Compound  Space group  Functional  Result
YLa2Ba3Te6  C2/m, No. 12  r²SCAN+rVV10  density of states at the Fermi level with spin-orbit coupling 0.50 per eV per atom
V2CTe2  R-3m, No. 166  r²SCAN+rVV10  density of states at the Fermi level with spin-orbit coupling 0.40 per eV per atom
NiPt8Al2  C2/m  DFT (r2SCAN)  density of states at the Fermi level with spin-orbit coupling 0.73 per eV per atom; cohesive energy Ec including the spin-orbit interaction 5.28 eV atom⁻¹
FePt (iron platinum)  C2/m, No. 12  DFT (r2SCAN)  density of states at the Fermi level with spin-orbit coupling 0.66 per eV per atom; cohesive energy Ec including the spin-orbit interaction 5.14 eV atom⁻¹
Al4PdIrSc2  Amm2, No. 38  DFT (r2SCAN)  density of states at the Fermi level with spin-orbit coupling 0.52 per eV per atom
WZnN2  P63mc, No. 186  DFT (r2SCAN)  density of states at the Fermi level with spin-orbit coupling 0.014 per eV per atom; cohesive energy Ec including the spin-orbit interaction 5.08 eV atom⁻¹
MnPb2AgCl8  P2/m, No. 10  r²SCAN+U+rVV10  density of states at the Fermi level with spin-orbit coupling 0.34 per eV per atom
Ta5Ga  Cmmm  DFT (r2SCAN)  density of states at the Fermi level with spin-orbit coupling 0.96 per eV per atom